Calculated properties

Within r²SCAN+rVV10, Cr₂RuS₅ (chromium ruthenium sulfide) (space group #15) (remark: the magnetic order is undecided) is found to have a net magnetic moment of 1.2 μB per formula unit.
Within r²SCAN, CuAgB₂F₁₀ (space group #75) (remark: doubtful; another spin order may be lower) is found to have a total magnetic moment of 0.97 μB per formula unit.
AcPO₄ (space group #180) was studied in r²SCAN, where its total spin moment equals 0.00 μB per formula unit.
the Lu-Rh-Al compound Lu₂Rh₃Al₉ (space group #63) was studied in r²SCAN, where its magnetic moment equals 0.00 μB per formula unit.
MnNb₂O₆ (manganese niobium oxide) (space group #12) was studied in r²SCAN50 (remark: other calculations of this phase find no net moment), where its magnetic moment equals 5.00 μB per formula unit.
the Tm-Mg-Zn compound TmMgZn₄ (space group #216) was studied in r²SCAN (remark: 4f moments left out), where its total magnetic moment equals 0.00 μB/formula unit.
CoRhO3 (space group R3c) was studied in r²SCAN+U, where its magnetic moment equals 2.0 μB/formula unit.
Sm3SbO3 (space group C2/m) was studied in HSE06 (remark: doubtful: the k-mesh, or the interpolation on it, may be too coarse; other calculations of this phase find no net moment), where its net magnetic moment equals 15.4 μB per formula unit.
Within r²SCAN, Mo3RuAl5B3 (space group Cmcm) is found to have a net moment of 0.00 μB/formula unit.
the V-W-Ni compound VWNi₂ (space group #11) was studied in r²SCAN, where its magnetic moment equals 0.00 μB per formula unit.
Within r²SCAN, RbMgSeBr (space group Pca21) is found to have a magnetic moment of 0.00 μB/formula unit.
MnHgSe2 (space group R-3m) was studied in r²SCAN, where its total spin moment equals 3.00 μB per formula unit.
Within r²SCAN+rVV10, NaLaSe₂ (sodium lanthanum selenide) (space group #166) is found to have a net magnetic moment of 0.00 μB/formula unit.
Within HSE06, CsRbCdNiF6 (space group F-43m) (remark: not the ground state) is found to have a magnetic moment per formula unit of 2.0 μB.
Within r²SCAN+U, Fe₃(PO₄)₂ (space group #14) (remark: the magnetic order is undecided) is found to have a magnetic moment per formula unit of 4.00 μB.
Pb₃TiO₅ (lead titanium oxide) (space group #26) was studied in r²SCAN, where its magnetic moment per formula unit equals 0.00 μB.